Computed values

We ran r²SCAN+rVV10 on P63/mmc Ti2InN(0001) on Pnnm NiSb2(010) and found that its work of separation per unit area is 2.83 J/m², its shortest film–substrate distance is 2.56 Å and its contact potential difference Φ(Ti$_2$InN) − Φ(NiSb$_2$) is 0.12 eV.